DFT results

Within spin-polarised G0W0@r²SCAN (with r²SCAN+U's spin-orbit coupling added), Ca2TaMoO6 [P21/m] (start: r²SCAN) is found to have a fundamental gap from one-shot GW on top of r2SCAN with SOC included of 1.87 eV, a CBM exchange splitting Δ_ex (G₀W₀/r²SCAN + SOC) of 0.00 eV and a r2SCAN+G0W0+SOC separation between the conduction band edge and the lowest unoccupied d state of 0.00 eV.